Computed values

In2Ti5Sc in Amm2
functional: r2SCAN
3d-projected local density of states at the Fermi level per eV per scandium atom: 0.66
3d-projected local density of states at the Fermi level per eV per titanium atom: 0.70
5s-projected local density of states at the Fermi level per eV per indium atom: 0.006
5p-projected local density of states at the Fermi level per eV per indium atom: 0.15

SnHg2Cs2Br4 in I4/mmm
functional: r²SCAN+rVV10
plasma frequency: 0.76 eV
root mean square (RMS) electron velocity on the Fermi surface: 5.01 ×10⁵ m/s
bulk resistivity × electron mean free path: 471 ×10⁻¹⁶ Ω m²
minimum plasma energy ħω_p: 0.34 eV
maximum plasma frequency: 1.23 eV
ρλ product along the best axis: 200 ×10⁻¹⁶ Ω m²

SrNb6O16 in Amm2
functional: r2SCAN
E_form: -2.97 eV per atom

SrMg3TiN4 in Cm
functional: r2SCAN
static dielectric constant κ: 15.5

AlRh3Hf2 in P-3m1
functional: r2SCAN
plasma frequency: 2.59 eV
root mean square (RMS) electron velocity on the Fermi surface: 2.74 ×10⁵ m/s
bulk resistivity × electron mean free path: 22.3 ×10⁻¹⁶ Ω m²
minimum plasma energy ħω_p: 2.40 eV
maximum plasma frequency: 2.69 eV
ρλ product along the best axis: 20.9 ×10⁻¹⁶ Ω m²

Nb4GaSb2 in I4/mcm
functional: r2SCAN
perceptual lightness L*: 77
color coordinate a*: 1
colour coordinate b*: 1
metric chroma C*ab: 2

ZnPtSr3 in P21/m
functional: r2SCAN
electronic density of states at the Fermi level N(EF): 0.83 per eV per atom

SnAgPdHf in F-43m, with the lattice vectors of HfPdAgAl
functional: PET-OMat-S (machine-learned potential)
remark: without LO-TO splitting
highest Γ-point phonon frequency: 160 cm-1

Sn4SrSe6 in P1
functional: r²SCAN+rVV10
Bader volume averaged over Sr sites: 19.8 Å³
Bader volume averaged over Sn sites: 25.3 Å³
Bader volume averaged over Se sites: 34.0 Å³

ScAs3S6 in P21/m, holes
functional: HSE06+SOC
peak τ-scaled power factor σS²/τ at 300 K: 6.4 ×10¹⁰ W/(m K² s)
peak τ-scaled power factor σS²/τ at 600 K: 11 ×10¹⁰ W/(m K² s)
peak τ-scaled power factor σS²/τ at 900 K: 13 ×10¹⁰ W/(m K² s)

ZnSnAs2 in P-42c, (001) surface
functional: r²SCAN+rVV10
surface formation energy: 0.92 J/m²

CaIr3Ga2 in P6/mmm
functional: r2SCAN
unscreened Drude plasma energy: 5.62 eV
lowest of the three principal unscreened plasma energies: 3.79 eV
lowest plasmon energy: 5.37 eV
Q_LSP (−ε′/ε″) at 633 nm: 1.1
solar-weighted absorptance of an optically thick sample: 32 %
T_lum (film thickness 10 nm): 33 %